DFT (r2SCAN) predicts that the palladium cadmium phosphide Pd5CdP (P4/mmm) has an interband ε2 (3 eV) of 11 and an interband ε2 (5 eV) of 4.2.